Crystal, Space group, Theory, Result
SnCdNa2Cl6, "R3, #146", PET-OMat-S (machine-learned potential), conventional cell volume (hexagonal axes) 818.6 Å³; number of formula units Z 3; volume per atom 27.29 Å³
GaCrSe2, Fd-3m, PBE, conventional cell volume (Z = 16) 1325 Å³
marcasite-type ruthenium diantimonide, -, PBEsol, conventional cell volume (Z = 2) 126.1 Å³
CuRu, "Cmmm, #65", PBEsol, conventional cell volume (Z = 2) 51.27 Å³
HgZnTeSe, "Cm, #8", HSE06, conventional cell volume 462.4 Å³; number of atoms in the cell 16
cobalt disilicide, "I4/mmm, #139", LDA, conventional cell volume 68.87 Å³; number of atoms in the cell 6
Ni9FeTi2, "P4/mmm, #123", MACE-MPA-0 (machine-learned potential), conventional cell volume (Z = 1) 139.3 Å³
BAl6P6As, "R3m, #160", PBEsol, conventional cell volume (hexagonal axes) 821.0 Å³; number of atoms in the cell 42
titanium mononitride, "P-6m2, #187", SevenNet-l3i5 (machine-learned potential), conventional cell volume (2 atoms) 19.82 Å³
AlSi4C4N, "P3m1, #156", r²SCAN, conventional cell volume 103.6 Å³; number of atoms in the cell 10
YbCs2Br3Cl, "Immm, #71", r²SCAN, conventional cell volume (14 atoms) 542.6 Å³; volume per atom 38.76 Å³
barium disilicate, "Cmc21, #36", PBE, conventional cell volume 583.7 Å³; number of formula units Z 4; volume per atom 18.24 Å³
Hf4CN3, "Pmmm, #47", r²SCAN, conventional cell volume 94.55 Å³; number of formula units Z 1
Hg2CdS2Se, "Cmc21, #36", SOGGA11, conventional cell volume 713.9 Å³; number of atoms in the cell 24
Ni2ZrSc2, "C2/m, #12", r²SCAN, conventional cell volume 364.4 Å³; number of formula units Z 4
HfPdTe4, P-3m1, PBEsol, conventional cell volume (6 atoms) 160.0 Å³
NbW2S3Se3, P3m1, r2SCAN+D3(BJ), conventional cell volume (Z = 1) 176.3 Å³; volume per atom 19.59 Å³
Ba3TiO5, P-43m, r²SCAN, conventional cell volume 176.7 Å³; number of atoms in the cell 9
BSe, Fmm2, HSE06+D3, conventional cell volume (Z = 8) 265.2 Å³
Mg2NaAlTe4, I-42m, r²SCAN, conventional cell volume 544.1 Å³; number of formula units Z 2
Ni4ThLa, "F-43m, #216", r²SCAN, conventional cell volume 387.4 Å³; number of atoms in the cell 24
InAgCa2, "P4/mmm, #123", rev-vdW-DF2, conventional cell volume 107.0 Å³; number of atoms in the cell 4
NaCa2CoN3, Cmcm, r²SCAN, conventional cell volume (28 atoms) 418.6 Å³; volume per atom 14.95 Å³
TiInMnS3, "Cmcm, #63", r²SCAN, conventional cell volume (24 atoms) 467.0 Å³